Calculated properties

compound, space group, system, theory, remark, result
hexagonal GaZnBa, P63/mmc, keeping the SrZnGa lattice, HSE06, doubtful: it relaxed to a cell whose proportions differ from the given one's by over 8%, calculated band gap 0.00 eV
ScPd, Pm-3m, "(111) surface, ending in half a plane of Pd over Sc", r2SCAN, -, tensile surface stress averaged over directions 1.7 N/m
orthorhombic Ca3GeS4, Pmm2, "substitutional phosphorus on the sulfur site (P(S)) (next to 2 Ca and 4 Ge), substituted fraction x = 1/16", r2SCAN, -, calculated widest gap near the Fermi level 1.652 eV; calculated gap between filled and empty levels 0.000 eV
C2H3K2O5P, P21/c, -, r²SCAN+rVV10, -, electron effective mass 15.00 m_e
IrSe2F, R3m, -, r²SCAN+rVV10, -, mean phonon frequency (Ir) 155 cm-1; mean phonon frequency (Se) 209 cm-1; mean phonon frequency (F) 235 cm-1
rhombohedral CaSrAsI, R3m, -, r²SCAN+rVV10, -, distance to the next valence band 0.00 eV
K3Cu8Se6, C2/m, -, r2SCAN, -, unscreened plasma energy of free electrons 1.58 eV; least unscreened plasma energy over polarisations 0.49 eV; lowest plasmon 13.99 eV; sunlight absorbed by an opaque piece 75 %; daylight through a 10 nm film 62 %; width of hyperbolic range 0.41 eV
LiYNiGe, F-43m, -, r2SCAN, -, nearest neighbours (Li–Ge) 2.72 Å; nearest neighbours (Li–Y) 2.72 Å; nearest neighbours (Y–Ni) 2.72 Å
La5MgAg4, P4/mmm, -, r2SCAN, -, resistivity times mean free path along worst axis 20.6 ×10⁻¹⁶ Ω m²; spin polarisation of current -9 %
tetragonal LaBaF5, P4/nmm, -, r2SCAN, -, magnetic moment 0.00 μB/atom
orthorhombic MnMgB4, Cmmm, -, r2SCAN, -, quadrupole coupling size (Mn) 35.1 MHz; highest NQR line (Mn) 10.4 MHz
monoclinic Bi3InCa2, C2/c, -, r²SCAN+rVV10, -, density 7.59 g/cm³